DFT results

At the r²SCAN+rVV10 level, NaTlCd2Cl6 in C2/c shows a formation energy of -1.5 eV atom⁻¹. At the r²SCAN level, AgPtAuF6 in No. 163 shows a formation energy of -1.2 eV atom⁻¹. At the rev-vdW-DF2 level, WSe3 (tungsten triselenide) in No. 113 shows a formation energy of 0.3 eV atom⁻¹. At the r²SCAN level, GeTa(PO4)3 in No. 161 shows a formation energy of -2.4 eV atom⁻¹. At the PET-OMat-S (machine-learned potential) level, SnCdSe2 in P-4m2 shows a formation energy of -0.4 eV atom⁻¹. According to r²SCAN, In3Ga3P5As in No. 156 has a formation energy of -0.4 eV atom⁻¹. At the r²SCAN+rVV10 level, Rb4InBr5 in No. 79 shows a formation energy of -1.7 eV atom⁻¹. According to r²SCAN+D3(BJ)-ATM, SrTlO6I in No. 149 has a formation energy of -1.3 eV atom⁻¹.